Simulation summary

We ran r2SCAN, with independent particles on monoclinic Zr2Hf2N3 (space group No. 12) and found that its imaginary refractive index k of the film at 365 nm is 2.41 and its refractive index n of the film at 365 nm is 1.60.
When hexagonal InHgNa (space group No. 187) is calculated with r2SCAN, with independent particles, the imaginary refractive index k of the film at 365 nm is 3.01 and the refractive index n of the film at 365 nm is 1.35.
We ran r2SCAN, with independent particles on tetragonal BiPr4Te3 (space group No. 139) and found that its imaginary refractive index k of the film at 365 nm is 1.28 and its refractive index n of the film at 365 nm is 2.65.
When tetragonal AuLaSb2 (space group No. 129) is calculated with r2SCAN, with independent particles, the imaginary refractive index k of the film at 365 nm is 2.75 and the refractive index n of the film at 365 nm is 2.25.
We ran r2SCAN+U with the gap of HSE06, with independent particles on triclinic V3NbRh4O16 (space group No. 1) and found that its imaginary refractive index k of the film at 365 nm is 1.59 and its refractive index n of the film at 365 nm is 2.74.
When Sc4SiTe3 (space group Pm-3m) is calculated with r2SCAN+rVV10, with independent particles, the imaginary refractive index k of the film at 365 nm is 1.61 and the refractive index n of the film at 365 nm is 2.60.
When Tb2NiSi2 (space group C2/m) is calculated with r2SCAN, with independent particles, the imaginary refractive index k of the film at 365 nm is 2.26 and the refractive index n of the film at 365 nm is 2.75.
We ran r2SCAN, with independent particles on orthorhombic Ni5Mn3 (space group No. 65) and found that its imaginary refractive index k of the film at 365 nm is 3.51 and its refractive index n of the film at 365 nm is 1.86.